We ran r2SCAN, against HSE06's band edges on Sr_Y in Y2Mo4O15 (No. 14) and found that its acceptor energy level EA measured from the top of the valence band is 1.21 eV and its deepest defect level measured from the nearest band edge is 1.21 eV.